Simulation summary

We ran r2SCAN meta-GGA on the (0001) surface of NaSe2Ta (#194) (another cut) (remark: may be polar) and found that its surface energy is 0.87 J/m2.

When the (010) surface of BeCuGaSe3 (#9) is calculated with r2SCAN meta-GGA, the surface energy is 0.47 J/m2.

When the (10-1) surface of At6CdFr2Sr (#14) is calculated with r²SCAN+rVV10 (remark: perhaps lowered by a distortion), the surface energy is 0.19 J/m2.

When the (011) surface of AsO4Sb (#11) (outermost layer Sb, subsurface O and 2 O) is calculated with r²SCAN+rVV10, the surface energy is 0.59 J/m2.

We ran r²SCAN+rVV10 on the (021) surface of CsAgThS3 (Cmcm) and found that its surface energy is 0.55 J/m2.

We ran r2SCAN meta-GGA on the (017) surface of B2Ta5TiW5 (#38) and found that its surface energy is 3.45 J/m2.

When the (100) surface of InNd3S6 (#58) is calculated with r²SCAN+rVV10 (remark: may be polar), the surface energy is 1.13 J/m2.

When the (211) surface of antiperovskite AlLa3N is calculated with r2SCAN meta-GGA, the surface energy is 1.02 J/m2.